Calculated properties

Calculations on Cu2ZrTe2S (C2/m) with DFT-r2SCAN yield a mean Bader charge (Cu) of 0.20 e, a mean Bader charge (Zr) of 1.86 e, a mean Bader charge (Te) of -0.61 e and a mean Bader charge (S) of -1.05 e.

Calculations on RuRhGaSn (F-43m, No. 216) with DFT-r2SCAN yield a mean Bader charge (Ru) of -0.61 e, a mean Bader charge (Rh) of -0.69 e, a mean Bader charge (Ga) of 0.55 e and a mean Bader charge (Sn) of 0.75 e.

Calculations on Nb2Co3Ru3 (Pmmm, No. 47) with DFT-r2SCAN yield a mean Bader charge (Nb) of 1.25 e, a mean Bader charge (Co) of -0.21 e and a mean Bader charge (Ru) of -0.62 e.

Calculations on ZrNiRhZn (I-4m2, No. 119) with DFT-r2SCAN yield a mean Bader charge (Zr) of 1.62 e, a mean Bader charge (Ni) of -0.55 e, a mean Bader charge (Rh) of -1.12 e and a mean Bader charge (Zn) of 0.04 e.

With r2SCAN+rVV10, we obtain for CsSnI4 (Cmcm, No. 63) a mean Bader charge (Cs) of 0.86 e, a mean Bader charge (Sn) of 1.10 e and a mean Bader charge (I) of -0.49 e.

With r2SCAN+rVV10, we obtain for CuC3N3H4Br (P-1) a mean Bader charge (Cu) of 0.66 e, a mean Bader charge (C) of 0.83 e, a mean Bader charge (N) of -1.00 e, a mean Bader charge (H) of 0.13 e and a mean Bader charge (Br) of -0.67 e.

Calculations on quartz-type BPO4 with DFT-r2SCAN yield a mean Bader charge (B) of 2.48 e, a mean Bader charge (P) of 3.95 e and a mean Bader charge (O) of -1.61 e.

With DFT-r2SCAN, we obtain for Sr3Sn5 (Cmcm, No. 63) a mean Bader charge (Sr) of 1.35 e and a mean Bader charge (Sn) of -0.81 e.

With DFT-r2SCAN, we obtain for CaPdCuP2 (I-4m2, No. 119) a mean Bader charge (Ca) of 1.42 e, a mean Bader charge (Pd) of -0.33 e, a mean Bader charge (Cu) of 0.24 e and a mean Bader charge (P) of -0.66 e.

Calculations on CsCl-type CaHg (Pm-3m) with DFT-r2SCAN yield a mean Bader charge (Ca) of 1.36 e and a mean Bader charge (Hg) of -1.36 e.

With DFT-r2SCAN, we obtain for LaPd2Zn4 (P42/mnm, No. 136) a mean Bader charge (La) of 1.54 e, a mean Bader charge (Pd) of -0.97 e and a mean Bader charge (Zn) of 0.10 e.

Calculations on Ag3B6O10I (Pnma, No. 62) with DFT-r2SCAN yield a mean Bader charge (Ag) of 0.56 e, a mean Bader charge (B) of 2.44 e, a mean Bader charge (O) of -1.61 e and a mean Bader charge (I) of -0.17 e.

With DFT-r2SCAN, we obtain for Ca4GaSn (C2/c, No. 15) a mean Bader charge (Ca) of 1.29 e, a mean Bader charge (Ga) of -2.40 e and a mean Bader charge (Sn) of -2.75 e.

Calculations on Y3ScAu2 (Pmc21, No. 26) with DFT-r2SCAN yield a mean Bader charge (Y) of 1.49 e, a mean Bader charge (Sc) of 1.37 e and a mean Bader charge (Au) of -2.92 e.

Calculations on La2RhCuAs2O2 (P-4m2) with DFT-r2SCAN yield a mean Bader charge (La) of 2.00 e, a mean Bader charge (Rh) of -0.34 e, a mean Bader charge (Cu) of 0.19 e, a mean Bader charge (As) of -0.58 e and a mean Bader charge (O) of -1.35 e.

With DFT-r2SCAN, we obtain for Co4In (I4/m, No. 87) a mean Bader charge (Co) of -0.07 e and a mean Bader charge (In) of 0.28 e.